{"compound": "tetragonal NdCuSn3", "space_group": "I4mm, #107", "method": "rMS-RPBEl", "remark": "not the ground state", "unit-cell volume (Z = 2) [Å³]": 249.0, "volume per atom [Å³]": 24.90}
{"compound": "tetragonal Mg3Cu2Sn", "space_group": "P4/mmm, #123", "method": "PET-OMAD-S (machine-learned potential)", "unit cell volume [Å³]": 106.7, "number of formula units Z": 1}
{"compound": "orthorhombic Mg2ZrIn3", "space_group": "Cmmm, #65", "method": "r²SCAN", "cell volume V (12 atoms) [Å³]": 260.2}
{"compound": "orthorhombic Hf3SnO8", "space_group": "Amm2, #38", "method": "GGA-PBEsol", "unit cell volume [Å³]": 266.6, "number of formula units Z": 2}
{"compound": "monoclinic GdV", "space_group": "P2_1/c, #14", "method": "r²SCAN", "unit-cell volume (64 atoms) [Å³]": 1539, "volume per atom [Å³]": 24.04}
{"compound": "triclinic BiMg3O5", "space_group": "P-1, #2", "method": "r²SCAN+rVV10", "cell volume V [Å³]": 405.0, "number of formula units Z": 4, "volume per atom [Å³]": 11.25}
{"compound": "orthorhombic Cr2CO", "space_group": "Cmcm, #63", "method": "SevenNet-l3i5 (machine-learned potential)", "conventional cell volume (Z = 4) [Å³]": 165.8}
{"compound": "cubic SrCaFeNbO6", "space_group": "F-43m, #216", "method": "PET-OMat-S (machine-learned potential)", "volume of the unit cell [Å³]": 492.6, "number of formula units Z": 4}